We ran HSE06 on Sn2OICl [Cmme] and found that its calculated Eg^dir is 2.58 eV.
We ran HSE06 on αII-VO(PO4) and found that its calculated Eg^dir is 3.72 eV.
We ran HSE06 on BiScB2S6 [R-3] and found that its calculated Eg^dir is 2.28 eV and its calculated band gap in the presence of spin-orbit coupling is 1.80 eV.
We ran r²SCAN+U on LiWF5 [P4/n] and found that its calculated Eg^dir is 2.75 eV.
As measured, ZnF2 (P42/mnm) has a band gap of 7.0 eV. We ran HSE06 on ZnF2 [C2/m] and found that its calculated Eg^dir is 6.31 eV.
When PtSnSe [Pca21] is calculated with HSE06, the calculated Eg^dir is 0.90 eV.
When ZnMoO4 (P2/c) is measured, the band gap is 3.22 eV (wolframite). When wolframite-type ZnMoO4 is calculated with HSE06, the calculated Eg^dir is 3.56 eV.
When hexagonal Na3P [P63/mmc] is calculated with PBE, the calculated Eg^dir is 0.41 eV.